## Ru₂TiSi in Fm3̄m, no. 225
r²SCAN results
volume of the conventional unit cell: 212.4 Å³
number of formula units Z: 4
volume per atom: 13.27 Å³